DFT results

With r2SCAN with HSE06 band edges, we obtain for Al on Si's site in Sr3Ta6Si4O26 [P-62m] (remark: further charges may be stable) a zero phonon line (electron capture at charge 0) of 3.50 eV, a relaxation energy (electron capture at charge 0) of 1.61 eV, a mean phonon energy (electron capture at charge 0) of 57 meV, a lower bound on the Huang Rhys factor (electron capture at charge 0) of 28.0, a classical barrier to nonradiative capture (electron capture at charge 0) of 0.56 eV and an emission peak if radiative (electron capture at charge 0) of 1.89 eV. With HSE06, we obtain for a substitutional sodium impurity (Na_C) in cubic C [No. 227] a zero phonon line (hole capture at charge -1) of 3.38 eV, a relaxation energy (hole capture at charge -1) of 0.10 eV, a mean phonon energy (hole capture at charge -1) of 102 meV, a classical barrier to nonradiative capture (hole capture at charge -1) of 27.69 eV, an emission peak if radiative (hole capture at charge -1) of 3.28 eV and an emission width at 300 K (hole capture at charge -1) of 0.24 eV. With r2SCAN+rVV10 with HSE06 band edges, we obtain for a sulfur-site vacancy (V_S) in triclinic Sb2S3 [No. 2] (2i position, fractional coordinates 0.28, 0.43, 0.61) (remark: further charges may be stable; From another starting structure this defect rearranged the whole cell, so a lower form exists, its energies are upper limits, and its levels may be wrong) a zero phonon line (electron capture at charge +2) of 1.85 eV, a relaxation energy (electron capture at charge +2) of 1.09 eV, an emission peak if radiative (electron capture at charge +2) of 0.77 eV and an emission width at 300 K (electron capture at charge +2) of 0.56 eV. Calculations on a silicon antisite on the lithium site (Si_Li) in orthorhombic LiSi2N3 [No. 36] with r2SCAN with HSE06 band edges yield a zero phonon line (electron capture at charge +2) of 3.68 eV, a relaxation energy (electron capture at charge +2) of 1.21 eV, a mean phonon energy (electron capture at charge +2) of 67 meV, a lower bound on the Huang Rhys factor (electron capture at charge +2) of 18.0, a classical barrier to nonradiative capture (electron capture at charge +2) of 1.26 eV and an emission peak if radiative (electron capture at charge +2) of 2.47 eV. With r2SCAN with HSE06 band edges, we obtain for an erbium-on-calcium substitution (Er_Ca) in orthorhombic calcium aluminum hafnium oxide Ca2Al2Hf2O9 [No. 60] a zero phonon line (hole capture at charge 0) of 6.00 eV, a mean phonon energy (hole capture at charge 0) of 58 meV and an emission peak if radiative (hole capture at charge 0) of 4.28 eV. Calculations on F on O's site in CaP4O11 [Cmce] (site 8f at 0 0.13 0.4) with r2SCAN with HSE06 band edges yield a zero phonon line (hole capture at charge -1) of 3.84 eV, a relaxation energy (hole capture at charge -1) of 2.13 eV, a mean phonon energy (hole capture at charge -1) of 57 meV, a lower bound on the Huang Rhys factor (hole capture at charge -1) of 37.3, a classical barrier to nonradiative capture (hole capture at charge -1) of 0.34 eV and an emission peak if radiative (hole capture at charge -1) of 1.71 eV. Calculations on a tantalum-on-hafnium substitution (Ta_Hf) in 1T-HfS2 with r2SCAN+rVV10 with HSE06 band edges yield a zero phonon line (hole capture at charge 0) of 1.19 eV, a relaxation energy (hole capture at charge 0) of 0.28 eV, a mean phonon energy (hole capture at charge 0) of 32 meV, a lower bound on the Huang Rhys factor (hole capture at charge 0) of 8.6, a classical barrier to nonradiative capture (hole capture at charge 0) of 0.74 eV and an emission peak if radiative (hole capture at charge 0) of 0.91 eV. Calculations on an oxygen self-interstitial (O_i) in orthorhombic titanium tin oxide Ti3Sn7O20 [No. 65] with r2SCAN with HSE06 band edges (remark: further charges may be stable) yield a zero phonon line (hole capture at charge -2) of 2.08 eV. With r2SCAN with HSE06 band edges, we obtain for an oxygen self-interstitial (O_i) in triclinic NaCa2Si3O8(OH) [No. 2] a zero phonon line (hole capture at charge -1) of 3.63 eV and a relaxation energy (hole capture at charge -1) of 2.84 eV. With r2SCAN with HSE06 band edges, we obtain for Nb on Ti's site in Sr2Ti3O8 [C2/m] (site 4h at 0 0.27 0.5) (remark: further charges may be stable) a zero phonon line (hole capture at charge 0) of 3.66 eV, a relaxation energy (hole capture at charge 0) of 0.99 eV, a mean phonon energy (hole capture at charge 0) of 66 meV, a lower bound on the Huang Rhys factor (hole capture at charge 0) of 14.9, a classical barrier to nonradiative capture (hole capture at charge 0) of 1.81 eV and an emission peak if radiative (hole capture at charge 0) of 2.67 eV. With r2SCAN with HSE06 band edges, we obtain for an oxygen-site vacancy (V_O) in NASICON-type BaZr4(PO4)6 (18f site at (-0.02, 0.18, 0.8)) a zero phonon line (electron capture at charge +2) of 3.51 eV and a classical barrier to nonradiative capture (electron capture at charge +2) of 0.03 eV. Calculations on an aluminum self-interstitial (Al_i) in monoclinic SrAl2O4 with r2SCAN with HSE06 band edges (remark: further charges may be stable) yield a zero phonon line (hole capture at charge +1) of 3.95 eV, a relaxation energy (hole capture at charge +1) of 1.26 eV, a mean phonon energy (hole capture at charge +1) of 68 meV, a lower bound on the Huang Rhys factor (hole capture at charge +1) of 18.7, a classical barrier to nonradiative capture (hole capture at charge +1) of 1.43 eV and an emission peak if radiative (hole capture at charge +1) of 2.68 eV. Calculations on Cs vacancy in Cs2UO2(P2O7) [Pmmn] (site 4f at 0.57 0.25 0.49) with r2SCAN with HSE06 band edges (remark: further charges may be stable) yield a zero phonon line (electron capture at charge 0) of 2.76 eV, a relaxation energy (electron capture at charge 0) of 1.25 eV, a mean phonon energy (electron capture at charge 0) of 88 meV, a classical barrier to nonradiative capture (electron capture at charge 0) of 0.45 eV, an emission peak if radiative (electron capture at charge 0) of 1.51 eV and an emission width at 300 K (electron capture at charge 0) of 0.81 eV. Calculations on an arsenic-on-sulfur substitution (As_S) in monoclinic LaAg3P2S8 [No. 15] (8f site at (0.13, 0.05, 0.02)) with r2SCAN with HSE06 band edges yield a zero phonon line (electron capture at charge 0) of 1.64 eV, a relaxation energy (electron capture at charge 0) of 0.31 eV, a mean phonon energy (electron capture at charge 0) of 38 meV, an emission peak if radiative (electron capture at charge 0) of 1.34 eV and an emission width at 300 K (electron capture at charge 0) of 0.32 eV. Calculations on C on O's site in Te2O5 [P21] (site 2a at 0.03 0.65 0.1) with r2SCAN with HSE06 band edges (remark: further charges may be stable) yield a zero phonon line (electron capture at charge +1) of 1.63 eV, a relaxation energy (electron capture at charge +1) of 1.02 eV, a mean phonon energy (electron capture at charge +1) of 68 meV, a lower bound on the Huang Rhys factor (electron capture at charge +1) of 15.0 and a classical barrier to nonradiative capture (electron capture at charge +1) of 0.09 eV. With r2SCAN with HSE06 band edges, we obtain for Cr on Y's site in Y4Si2O7S3 [I41/amd] (site 16g at 0.17 0.42 0.88) a zero phonon line (hole capture at charge -1) of 1.85 eV, a relaxation energy (hole capture at charge -1) of 0.83 eV, a mean phonon energy (hole capture at charge -1) of 50 meV, a lower bound on the Huang Rhys factor (hole capture at charge -1) of 16.5, a classical barrier to nonradiative capture (hole capture at charge -1) of 0.31 eV and an emission peak if radiative (hole capture at charge -1) of 1.01 eV. Calculations on F on O's site in ZnV2O6 [Pbcn] (site 8d at 0.25 0.36 0.4) with r2SCAN with HSE06 band edges (remark: further charges may be stable) yield a zero phonon line (hole capture at charge 0) of 2.78 eV, a relaxation energy (hole capture at charge 0) of 0.57 eV, a mean phonon energy (hole capture at charge 0) of 79 meV, a lower bound on the Huang Rhys factor (hole capture at charge 0) of 7.3, a classical barrier to nonradiative capture (hole capture at charge 0) of 2.11 eV and an emission peak if radiative (hole capture at charge 0) of 2.20 eV. Calculations on a nitrogen-site vacancy (V_N) in β-SrCN2 [No. 166] with r2SCAN with HSE06 band edges yield a zero phonon line (hole capture at charge 0) of 3.57 eV, a relaxation energy (hole capture at charge 0) of 1.14 eV, a mean phonon energy (hole capture at charge 0) of 112 meV, a classical barrier to nonradiative capture (hole capture at charge 0) of 1.30 eV, an emission peak if radiative (hole capture at charge 0) of 2.43 eV and an emission width at 300 K (hole capture at charge 0) of 0.85 eV. With r2SCAN with HSE06 band edges, we obtain for Mg on Er's site in ErMoO4Cl [C2/m] a zero phonon line (electron capture at charge 0) of 2.68 eV, a relaxation energy (electron capture at charge 0) of 1.36 eV, a mean phonon energy (electron capture at charge 0) of 36 meV, a lower bound on the Huang Rhys factor (electron capture at charge 0) of 38.2, a classical barrier to nonradiative capture (electron capture at charge 0) of 0.32 eV and an emission peak if radiative (electron capture at charge 0) of 1.32 eV. With r2SCAN+rVV10 with HSE06 band edges, we obtain for a hydrogen-site vacancy (V_H) in monoclinic C6H2PO2F5 [No. 4] (site 2a: 0.47 0.0 0.89) a zero phonon line (hole capture at charge -1) of 2.72 eV. With r2SCAN+rVV10 with HSE06 band edges, we obtain for a barium-on-rubidium substitution (Ba_Rb) in monoclinic rubidium actinium bismuth sulfide Rb3Ac2BiS6 [No. 12] (at (x, y, z) = (0, 0.33, 0), Wyckoff 4g) (remark: further charges may be stable) a zero phonon line (hole capture at charge -1) of 2.94 eV, a relaxation energy (hole capture at charge -1) of 0.72 eV, a mean phonon energy (hole capture at charge -1) of 17 meV, a lower bound on the Huang Rhys factor (hole capture at charge -1) of 41.5, a classical barrier to nonradiative capture (hole capture at charge -1) of 1.73 eV and an emission peak if radiative (hole capture at charge -1) of 2.23 eV. With r2SCAN with HSE06 band edges, we obtain for interstitial Hf in Hf2(CN2)N2 [P-3m1] a zero phonon line (electron capture at charge +1) of 1.82 eV, a relaxation energy (electron capture at charge +1) of 1.01 eV, a mean phonon energy (electron capture at charge +1) of 44 meV, a lower bound on the Huang Rhys factor (electron capture at charge +1) of 23.0, a classical barrier to nonradiative capture (electron capture at charge +1) of 0.16 eV and an emission peak if radiative (electron capture at charge +1) of 0.80 eV. With DD-RSH-CAM, we obtain for a lithium-on-calcium substitution (Li_Ca) in orthorhombic calcium tin oxide Ca2SnO4 [No. 55] a zero phonon line (electron capture at charge 0) of 3.78 eV, a relaxation energy (electron capture at charge 0) of 1.44 eV, a mean phonon energy (electron capture at charge 0) of 51 meV, a lower bound on the Huang Rhys factor (electron capture at charge 0) of 28.5, a classical barrier to nonradiative capture (electron capture at charge 0) of 0.94 eV and an emission peak if radiative (electron capture at charge 0) of 2.34 eV. With r2SCAN+rVV10 with HSE06 band edges, we obtain for a nitrogen-site vacancy (V_N) in triclinic C8H14ClGaN6S2 [No. 2] (2i position, fractional coordinates 0.2, 0.93, 0.91) a zero phonon line (electron capture at charge +1) of 1.64 eV, a relaxation energy (electron capture at charge +1) of 0.33 eV, a mean phonon energy (electron capture at charge +1) of 135 meV, a classical barrier to nonradiative capture (electron capture at charge +1) of 1.28 eV, an emission peak if radiative (electron capture at charge +1) of 1.30 eV and an emission width at 300 K (electron capture at charge +1) of 0.50 eV.